NiPd3Si8 [Pm-3m] / PBEsol / cell volume (12 atoms) 181.9 Å³
RbGaAsH [P63mc, No. 186] / PBEsol / volume of the conventional unit cell 182.6 Å³ / number of formula units Z 2 / volume per atom 22.82 Å³
half-Heusler ScNiSb [F-43m] / r²SCAN / cell volume (12 atoms) 225.2 Å³
U3Co9Ge2B4 [P6/mmm, No. 191] / r²SCAN / conventional cell volume 212.8 Å³ / number of formula units Z 1
Sn3SiGe3C [R3m, No. 160] / PBE / volume of the conventional unit cell (hexagonal axes, 24 atoms) 574.0 Å³
PbAl2ZrO6 [R32, No. 155] / PBE / cell volume V (hexagonal axes) 324.1 Å³ / number of formula units Z 3
rock-salt SrS [Fm-3m] / PBE / volume of the unit cell 222.0 Å³ / number of formula units Z 4 / volume per atom 27.75 Å³
Mn6Rh5Pt [Immm] / r²SCAN / cell volume V (24 atoms) 340.1 Å³ / volume per atom 14.17 Å³
Rb2Zn4As3H [P-3m1] / r²SCAN+D3 / volume of the unit cell 227.8 Å³ / number of atoms in the cell 10
LiLaF4 [P-6m2, No. 187] / PBE+D3(BJ) / unit cell volume (6 atoms) 73.55 Å³
Ag2PdPt5 [Amm2, No. 38] / HSE06 / cell volume V (Z = 2) 250.5 Å³
K2Cu2Cl3Br3 [Cm, No. 8] / PET-OMat-S (machine-learned potential) / conventional cell volume (20 atoms) 557.0 Å³
Sn2Ta3SbO12 [P1, No. 1] / PBEsol / unit cell volume 231.8 Å³ / number of formula units Z 1
CsH2PO4 [Fdd2, No. 43] / SevenNet-l3i5 (machine-learned potential) / unit cell volume (64 atoms) 985.8 Å³
WB [Fm-3m] / PBE / cell volume V 89.28 Å³ / number of atoms in the cell 8
MgHf2ON2 [P4/nmm, No. 129] / r²SCAN / unit-cell volume (12 atoms) 132.6 Å³ / volume per atom 11.05 Å³